We ran r2SCAN meta-GGA on the Mössbauer hyperfine parameters of 193Ir in Ca2IrC [P4/mmm, No. 123] and found that its isomer shift against Ir metal (Ir) is 1.81 mm/s.
We ran r2SCAN meta-GGA on the (10-14) surface of PbGeTe2 [R3m] and found that its surface energy is 0.19 J/m2.
When Y2Sc2InN5 [Immm, No. 71] is calculated with PET-OMAD-S (machine-learned potential), the shear modulus (Hill average) is 117.7 GPa, the Young's modulus (Hill average) is 288.0 GPa, the Poisson's ratio (Hill average) is 0.223, the longitudinal speed of sound in a polycrystal is 7.479 km/s, the transverse speed of sound in a polycrystal is 4.465 km/s and the elastic Debye temperature is 630.2 K.
We ran r2SCAN meta-GGA on Sc2IrAl3 [P63/mmc] and found that its field gradient Vzz (Sc) is 0.84 ×10²¹ V/m², its field gradient's asymmetry (Sc) is 0.00, its quadrupole coupling size (Sc) is 4.49 MHz, its highest NQR line (Sc) is 0.961 MHz, its field gradient Vzz (Al) is -1.61 ×10²¹ V/m² and its field gradient's asymmetry (Al) is 0.35.
We ran r2SCAN meta-GGA on Y3RhSb3 [P3m1] (elements: metals) (remark: another defect is cheaper) and found that its energy of the cheapest swap of two unlike atoms is 3.43 eV.
We ran r2SCAN+rVV10 on C7H6N6O2 [P-1, No. 2] and found that its energy of formation is 0.01 eV/atom.
We ran r2SCAN meta-GGA on BaPdAuGaSn [P4/nmm, No. 129] and found that its states at the Fermi level per eV per atom of its element (Ba 5d) is 0.59, its states at the Fermi level per eV per atom of its element (Pd 4d) is 0.29, its states at the Fermi level per eV per atom of its element (Au 5d) is 0.087, its states at the Fermi level per eV per atom of its element (Ga 4s) is 0.050, its states at the Fermi level per eV per atom of its element (Ga 4p) is 0.62 and its states at the Fermi level per eV per atom of its element (Sn 5s) is 0.043.
When RaAuAmSe3 [Cmcm, No. 63] is calculated with r2SCAN+rVV10, the field gradient Vzz (Ra) is 3.37 ×10²¹ V/m².
When CoAuCu [P3m1, No. 156] ((11-20) plane strained biaxially by +3%, remaining dimensions unchanged) is calculated with HISS, the computed band gap is 0.00 eV.
We ran r2SCAN meta-GGA on Ti4TaAl5 [P4/mmm, No. 123] and found that its elastic constant (C11) is 250 GPa, its elastic constant (C12) is 55.6 GPa, its elastic constant (C13) is 91.4 GPa, its elastic constant (C33) is 195 GPa, its elastic constant (C44) is 125 GPa and its elastic constant (C66) is 40.9 GPa.
When Pr2H4S [R-3m, No. 166] is calculated with r2SCAN meta-GGA, the mean Bader basin volume (Pr) is 18.6 Å³, the mean Bader basin volume (H) is 8.6 Å³ and the mean Bader basin volume (S) is 26.3 Å³.
When V5Cr4Ru [P4/mmm, No. 123] is calculated with r2SCAN meta-GGA, the plasma frequency is 4.94 eV, the rms Fermi velocity is 4.13 ×10⁵ m/s, the resistivity times mean free path is 9.48 ×10⁻¹⁶ Ω m², the lowest plasma frequency is 3.75 eV, the highest plasma frequency is 5.44 eV and the resistivity times mean free path along best axis is 7.86 ×10⁻¹⁶ Ω m².
When CsKNpF6 [P-31c, No. 163] is calculated with r2SCAN+U, the energy above hull is 57 meV/atom and the density is 3.91 g/cm³.
When Ta2AlC MAX phase (under biaxial strain of -2% in the (11-20) plane) is calculated with DFT (PBEsol), the lowest optical phonon at the zone centre (negative if imaginary) is 68.39 cm⁻¹.
We ran r2SCAN+rVV10 on K3PuSb2Te6 [C2/m, No. 12] and found that its band centre from the valence band top (filled shells, Sb 5s) is -8.31 eV, its electrons per atom (filled shells, Sb 5p) is 2.6, its electrons per atom (filled shells, Te 5s) is 1.8, its band centre from the valence band top (filled shells, Te 5s) is -10.40 eV, its electrons per atom (filled shells, Te 5p) is 4.6 and its band centre from the valence band top (filled shells, Te 5p) is -1.81 eV.
We ran HSE06 + SOC on Zn0.625Cd0.375S0.375Te0.625/ZnS0.25Se0.25Te0.5 on InP(001) and found that its electron barrier from the first layer into the second is 0.336 eV, its hole barrier from the first layer into the second is 0.126 eV, its computed first layer's gap is 1.524 eV and its computed second layer's gap is 1.985 eV.
When Ru3Ir [P6_3/mmc, No. 194] is calculated with r2SCAN meta-GGA, the states at the Fermi level per eV per atom of its element (Ru 4d) is 0.77 and the states at the Fermi level per eV per atom of its element (Ir 5d) is 0.51.
We ran r2SCAN meta-GGA on ScMnAl [Imma, No. 74] and found that its shear modulus is 66.0 GPa, its Young's modulus is 155 GPa, its Poisson ratio is 0.18, its density is 3.99 g/cm³, its hydrostatic bulk modulus is 80.1 GPa and its universal anisotropy index is 0.04.
We ran DFT (PBEsol) on AlBNP [P3m1, No. 156] and found that its density of states within about 0.4 eV of the Fermi level is 0.134 states/eV per atom.
When Ti2MoAu [Fm-3m, No. 225] is calculated with DFT (PBEsol), the Drude plasma energy (mean over directions) is 4.572 eV, the resistivity times mean free path, ρλ (mean over directions) is 8.743 10⁻¹⁶ Ω m², the Poisson's ratio (Hill average) is 0.344, the longitudinal speed of sound in a polycrystal is 5.124 km/s, the transverse speed of sound in a polycrystal is 2.501 km/s and the elastic Debye temperature is 334.6 K.
We ran r2SCAN meta-GGA on Ti3Pd2CuO [Fd-3m, No. 227] and found that its spin polarisation of the current, negative for the minority spin is 0.00 %, its lowest plasma frequency of any direction is 2.33 eV, its highest plasma frequency of any direction is 2.33 eV, its resistivity times mean free path is 19.3 10⁻¹⁶ Ω m², its resistivity times mean free path, along the best axis is 19.3 10⁻¹⁶ Ω m² and its resistivity times mean free path, along the worst axis is 19.3 10⁻¹⁶ Ω m².
When EuSnP [P4/nmm, No. 129] is calculated with r2SCAN+rVV10, the nearest neighbours (Sn–P) is 2.49 Å and the nearest neighbours (Eu–P) is 2.90 Å.
When silver(I) carbonate [P2_1/m, No. 11] is calculated with r2SCAN meta-GGA, the static permittivity is 12.5.
When ErBiW2O9 [Pnma] is calculated with r2SCAN shifted to the HSE06 gap, the refractive index at long wavelengths is 2.17, the electronic permittivity is 4.69, the refractive index at 589 nm is 2.23, the birefringence at long wavelengths is 0.090, the birefringence at 589 nm is 0.102 and the Abbe number is 26.
When SrZnSnSe4 [Ama2] is calculated with r2SCAN meta-GGA, the bulk modulus is 34 GPa.
We ran r2SCAN+U and HSE06 on FeHC5O4 [C2/m, No. 12] and found that its electronic permittivity is 3.52, its ionic permittivity is 2.97, its refractive index is 1.88, its birefringence is 0.434, its reflectance below the gap is 0.093 and its electronic polarisability is 12.4 Å³ per formula unit.
When Th4PSe4 [C2/m] is calculated with r2SCAN+rVV10, the states at Fermi level with spin-orbit coupling is 0.41 per eV per atom.
We ran HSE06 hybrid DFT on Au2ZnSiSe4 [Pmn21] (-1% uniaxial strain along [001]) and found that its computed smallest direct gap is 1.873 eV.
We ran r2SCAN+U on MnAlW2O8 [P-1, No. 2] and found that its energy above hull is 72 meV/atom and its density is 7.45 g/cm³.
We ran r2SCAN with HSE06 band edges on Sb_Se in BaB2Se6 [Cmce, No. 64] (16g (0.21, 0.19, 0.59)) and found that its zero phonon line (electron capture at charge 0) is 1.40 eV, its relaxation energy (electron capture at charge 0) is 0.50 eV, its mean phonon energy (electron capture at charge 0) is 24 meV, its lower bound on the Huang Rhys factor (electron capture at charge 0) is 20.6, its classical barrier to nonradiative capture (electron capture at charge 0) is 0.41 eV and its emission peak if radiative (electron capture at charge 0) is 0.90 eV.
When Y2Pd4AlGe3 [P-4m2, No. 115] is calculated with r2SCAN meta-GGA, the plasma frequency is 4.78 eV, the rms Fermi velocity is 5.67 ×10⁵ m/s, the resistivity times mean free path is 12.9 ×10⁻¹⁶ Ω m², the lowest plasma frequency is 3.96 eV, the highest plasma frequency is 5.14 eV and the resistivity times mean free path along best axis is 11.1 ×10⁻¹⁶ Ω m².
When Y6Al2O [Fm-3m] is calculated with r2SCAN meta-GGA, the volume is 24.3 Å³/atom.